First-principles data

Task: estimate the LDA result for Cs2SnCl6 (P-3m1) (remark: doubtful).
Answer: hole mass (harmonic mean over directions) 3.571 m_e

Task: estimate the r²SCAN result for Mg3ZnAl (C2/m, no. 12).
Answer: shear modulus 18.6 GPa, Young's modulus 49.7 GPa, Poisson ratio 0.33, density 2.76 g/cm³ and hydrostatic bulk modulus 49.6 GPa

Q: What does HSE give for KVOF3 (Pnma)?
A: The sizes of the largest moments within atomic spheres (V) is 0.73 μB and the sizes of the largest moments within atomic spheres (O) is 0.11 μB.

Task: estimate the r²SCAN+rVV10 result for C26H32B2N2P2 (P-1, no. 2).
Answer: electron density of states mass 3.3 m_e, effective density of conduction states at 300 K 1.5e+20 per cm³, distance to the next conduction band 0.06 eV, hole mass 15 m_e, hole density of states mass 9.2 m_e and effective density of valence states at 300 K 7e+20 per cm³

Q: What does r²SCAN+rVV10 give for NH4PO2N2H4 (P2_1/c, no. 14)?
A: The bulk modulus is 27 GPa.

Task: estimate the r²SCAN result for a-SnSiSe (atomic ratio Sn:Si:Se = 9:15:76) (remark: a learned potential made the glass).
Answer: static dielectric constant 8.841

Q: What does r²SCAN+rVV10 with HSE06 band edges give for a NiSi(001) [Pnma] contact to In2O3(100) [Ia-3] (remark: this method failed a lab check: a barrier's change between two metals on one substrate)?
A: The electron barrier is -0.21 eV and the hole barrier is 2.82 eV.

Task: estimate the r²SCAN result for ordered Sn0.75Si0.25O2 (C2/m, no. 12).
Answer: lowest optical phonon at the zone centre (negative if imaginary) 123.6 cm⁻¹, mean lattice thermal conductivity at 300 K 21.32 W/(m K) and mean lattice thermal conductivity at 300 K with a single isotope of each element 22.02 W/(m K)